tetragonal Sn₂Ca₂AsP (P4mm) / r²SCAN+rVV10 / shear modulus 30.1 GPa / elastic modulus (E) 75.5 GPa / lateral contraction ratio ν 0.25 / ρ 4.50 g/cc / incompressibility K 51.0 GPa / universal anisotropy index (5G_V/GR + KV/KR − 6) 1.1
hexagonal In₂Pt₃Ba (P6/mmm) / r2SCAN meta-GGA / shear modulus 50.3 GPa / elastic modulus (E) 131 GPa / lateral contraction ratio ν 0.30 / ρ 12.1 g/cc / incompressibility K 107 GPa / universal anisotropy index (5G_V/GR + KV/KR − 6) 0.16
triclinic CrZnSF₅ (P1) / r²SCAN+U / shear modulus 16.5 GPa / elastic modulus (E) 40.5 GPa / lateral contraction ratio ν 0.23 / ρ 3.15 g/cc / incompressibility K 19.5 GPa / universal anisotropy index (5G_V/GR + KV/KR − 6) 4.0
monoclinic TlBSe₃ (Cc) / r2SCAN meta-GGA / shear modulus 9.9 GPa / elastic modulus (E) 25.8 GPa / lateral contraction ratio ν 0.30 / ρ 5.97 g/cc / incompressibility K 19.2 GPa / universal anisotropy index (5G_V/GR + KV/KR − 6) 3.5
CoBPO4(OH)2 (P3121) / r²SCAN+U / shear modulus 47.1 GPa / elastic modulus (E) 122 GPa / lateral contraction ratio ν 0.30 / ρ 3.23 g/cc / incompressibility K 101 GPa / universal anisotropy index (5G_V/GR + KV/KR − 6) 0.12
tetragonal Al₅RhRu₄ (P4/mmm) / r2SCAN meta-GGA / shear modulus 118 GPa / elastic modulus (E) 301 GPa / lateral contraction ratio ν 0.27 / ρ 8.05 g/cc / incompressibility K 221 GPa / universal anisotropy index (5G_V/GR + KV/KR − 6) 0.08
orthorhombic Lu₂O₂Te (Amm2) / r2SCAN meta-GGA / shear modulus 33 GPa / elastic modulus (E) 88 GPa
anti-bixbyite Be₃N₂ / r2SCAN meta-GGA / shear modulus 201 GPa / elastic modulus (E) 465 GPa